OFR2 run on TiAl7 [Fm-3m] finished: unit cell volume (32 atoms) = 504.8 Å³
vdW-DF-cx run on cyanospinel K2Hg(CN)4 finished: unit cell volume (Z = 8) = 2123 Å³, volume per atom = 24.13 Å³
r2SCAN+rVV10 run on Ti4CoNi3 [Amm2] finished: unit cell volume = 211.0 Å³, number of atoms in the cell = 16
DFT-r2SCAN run on Y6Fe13Sb [#140] finished: unit cell volume (Z = 4) = 1461 Å³
DFT-r2SCAN run on Th2NBiO [I-4m2] finished: unit cell volume (10 atoms) = 217.4 Å³
SOGGA run on Ti3Pd5 [#123] finished: unit cell volume (8 atoms) = 119.1 Å³, volume per atom = 14.89 Å³
r2SCAN+rVV10 run on Nd2Te [I4/mmm] finished: unit cell volume (Z = 4) = 355.8 Å³
r2SCAN+D3 run on Na2Ti6O13 [C2/m] finished: unit cell volume = 506.1 Å³, number of atoms in the cell = 42